DFT results

SrCaFeGeO₆ (space group P4₂/mmc) by PET-OMat-S (machine-learned potential) → cell volume V 230.7 Å³, number of formula units Z 2
Mg₂Ag₄SiGeTe₈ (space group C2) by MACE-MPA-0 (machine-learned potential) → cell volume V 1049 Å³, number of atoms in the cell 32, volume per atom 32.80 Å³
Ta₆Zn₇ (space group R3̄m) by DFT (PBEsol) → cell volume V (hexagonal axes, Z = 3) 585.7 Å³
Ca2PdO3 (space group Immm) by r2SCAN meta-GGA → conventional cell volume 157.3 Å³, number of formula units Z 2
ximengite (BiPO₄) by DFT (PBE) → cell volume (Z = 3) 284.4 Å³, volume per atom 15.80 Å³
Na₂KS₃ (space group Amm2) by PET-MAD-S 1.6 (machine-learned potential) → unit-cell volume (Z = 4) 601.8 Å³
ZrPd2Au (space group Fmmm) by HSE06 hybrid DFT → volume of the conventional unit cell (16 atoms) 266.3 Å³
Sr₂CuO₂I (space group R3̄m) by r2SCAN+rVV10 → conventional cell volume (hexagonal axes) 423.9 Å³, number of atoms in the cell 18
Hf₃S₄Se₂ (space group P3̄m1) by PBE+D3(BJ) → unit-cell volume (9 atoms) 201.8 Å³
NdTaO₄ (space group P2₁) by r2SCAN meta-GGA → cell volume V (Z = 4) 320.4 Å³
Pb₅S₃Se₂ (space group I4/mmm) by r2SCAN meta-GGA → cell volume (20 atoms) 556.1 Å³
Ge₂In₂Te₅ (space group P3̄m1) by DFT-LDA → volume of the conventional unit cell 244.9 Å³, number of atoms in the cell 9